With r2SCAN meta-GGA, we obtain for AgPtAsO$_{6}$ (P$\bar{3}$1c) a mean phonon frequency (Ag) of 141 cm-1, a mean phonon frequency (Pt) of 196 cm-1, a mean phonon frequency (As) of 273 cm-1 and a mean phonon frequency (O) of 467 cm-1. Calculations on rock-salt LaP (Fm-3m) with r²SCAN+rVV10 yield a mean phonon frequency of 164 cm-1, a Debye temperature of the mean phonon frequency of 315 K, a widest phonon gap of 0 cm-1, a zero point energy of 30.5 meV/atom and an isochoric specific heat at 298 K of 0.277 J/(g K). With r2SCAN meta-GGA, we obtain for PbTm2S4 (Pnma) a mean phonon frequency (Pb) of 47 cm-1, a mean phonon frequency (Tm) of 104 cm-1 and a mean phonon frequency (S) of 223 cm-1. With r2SCAN meta-GGA, we obtain for AgGaAl4S8 (P-42m) a mean phonon frequency (Ag) of 72 cm-1, a mean phonon frequency (Ga) of 183 cm-1, a mean phonon frequency (Al) of 324 cm-1 and a mean phonon frequency (S) of 262 cm-1. With r²SCAN+rVV10, we obtain for BaMgSnSb2 (Cmc21) a mean phonon frequency (Ba) of 74 cm-1, a mean phonon frequency (Mg) of 206 cm-1, a mean phonon frequency (Sn) of 84 cm-1 and a mean phonon frequency (Sb) of 94 cm-1. With r²SCAN+rVV10, we obtain for Ba$_{2}$CaP$_{2}$ (P2$_{1}$/c) a mean phonon frequency (Ba) of 75 cm-1, a mean phonon frequency (Ca) of 196 cm-1 and a mean phonon frequency (P) of 194 cm-1. With r²SCAN+U, we obtain for InCrO$_{4}$ (Cmcm) a mean phonon frequency (In) of 159 cm-1, a mean phonon frequency (Cr) of 388 cm-1 and a mean phonon frequency (O) of 437 cm-1. Calculations on Cs2Hg3Ge2S8 (P-1) with r²SCAN+rVV10 yield a mean phonon frequency (Cs) of 51 cm-1, a mean phonon frequency (Hg) of 65 cm-1, a mean phonon frequency (Ge) of 208 cm-1 and a mean phonon frequency (S) of 233 cm-1. Calculations on rubidium manganate (Pnma) with r²SCAN+U yield a mean phonon frequency of 304 cm-1, a Debye temperature of the mean phonon frequency of 582 K, a widest phonon gap of 443 cm-1, a zero point energy of 56.4 meV/atom and an isochoric specific heat at 298 K of 0.482 J/(g K). Calculations on Gd3Cu3Sb4 (I-43d) with r2SCAN meta-GGA yield a mean phonon frequency of 123 cm-1, a Debye temperature of the mean phonon frequency of 236 K, a widest phonon gap of 7 cm-1, a zero point energy of 22.8 meV/atom and an isochoric specific heat at 298 K of 0.210 J/(g K). With r2SCAN meta-GGA, we obtain for potassium strontium vanadate (P2$_{1}$2$_{1}$2$_{1}$) a mean phonon frequency (K) of 136 cm-1, a mean phonon frequency (Sr) of 132 cm-1, a mean phonon frequency (V) of 429 cm-1 and a mean phonon frequency (O) of 403 cm-1. With r2SCAN meta-GGA, we obtain for ordered Mg$_{0.5}$Zn$_{0.5}$SiP$_{2}$ (I$\bar{4}$) a mean phonon frequency (Mg) of 265 cm-1, a mean phonon frequency (Zn) of 142 cm-1, a mean phonon frequency (Si) of 353 cm-1 and a mean phonon frequency (P) of 305 cm-1. With r²SCAN+U, we obtain for Fe$_{2}$In$_{2}$O$_{7}$ (Fd$\bar{3}$m) a mean phonon frequency (Fe) of 283 cm-1, a mean phonon frequency (In) of 135 cm-1 and a mean phonon frequency (O) of 368 cm-1. With r2SCAN meta-GGA, we obtain for CaCuIrO$_{5}$ (P1) a mean phonon frequency of 339 cm-1, a Debye temperature of the mean phonon frequency of 651 K, a widest phonon gap of 11 cm-1, a zero point energy of 63.1 meV/atom and an isochoric specific heat at 298 K of 0.414 J/(g K). Calculations on Ca5As4P4 (C2/m) with r2SCAN meta-GGA yield a mean phonon frequency (Ca) of 168 cm-1, a mean phonon frequency (As) of 150 cm-1 and a mean phonon frequency (P) of 285 cm-1. With r²SCAN+rVV10, we obtain for stannite Cu2CdSiTe4 (I-42m) a mean phonon frequency (Cu) of 126 cm-1, a mean phonon frequency (Cd) of 95 cm-1, a mean phonon frequency (Si) of 311 cm-1 and a mean phonon frequency (Te) of 117 cm-1. Calculations on Rb$_{2}$NiF$_{4}$ (I4/mmm) with r²SCAN+U yield a mean phonon frequency (Rb) of 96 cm-1, a mean phonon frequency (Ni) of 230 cm-1 and a mean phonon frequency (F) of 252 cm-1. Calculations on Tl$_{2}$PdCl$_{6}$ (Fm$\bar{3}$m) with r²SCAN+rVV10 yield a mean phonon frequency (Tl) of 38 cm-1, a mean phonon frequency (Pd) of 209 cm-1 and a mean phonon frequency (Cl) of 174 cm-1. Calculations on Ca(N2H4)2(BH4)2 (C2/m) with r²SCAN+rVV10 yield a mean phonon frequency (Ca) of 190 cm-1, a mean phonon frequency (B) of 552 cm-1, a mean phonon frequency (N) of 593 cm-1 and a mean phonon frequency (H) of 1533 cm-1. With r2SCAN meta-GGA, we obtain for Y5Mg24 (I-43m) a mean phonon frequency (Y) of 108 cm-1 and a mean phonon frequency (Mg) of 181 cm-1. With r2SCAN meta-GGA, we obtain for ullmannite-type PdSbSe a mean phonon frequency (Pd) of 135 cm-1, a mean phonon frequency (Sb) of 128 cm-1 and a mean phonon frequency (Se) of 142 cm-1. Calculations on AgC$_{2}$N$_{2}$H$_{4}$S (P$\bar{1}$) with r²SCAN+rVV10 yield a mean phonon frequency (Ag) of 77 cm-1, a mean phonon frequency (C) of 780 cm-1, a mean phonon frequency (N) of 593 cm-1, a mean phonon frequency (H) of 1738 cm-1 and a mean phonon frequency (S) of 227 cm-1. Calculations on KNaPrTaO$_{5}$ (P4/nmm) with r2SCAN meta-GGA yield a mean phonon frequency (K) of 103 cm-1, a mean phonon frequency (Na) of 229 cm-1, a mean phonon frequency (Pr) of 139 cm-1, a mean phonon frequency (Ta) of 190 cm-1 and a mean phonon frequency (O) of 417 cm-1. With r²SCAN+rVV10, we obtain for ordered SrAgSb$_{0.5}$P$_{0.5}$ (P$\bar{6}$m2) a mean phonon frequency of 118 cm-1, a Debye temperature of the mean phonon frequency of 226 K, a widest phonon gap of 0 cm-1, a zero point energy of 21.9 meV/atom and an isochoric specific heat at 298 K of 0.266 J/(g K).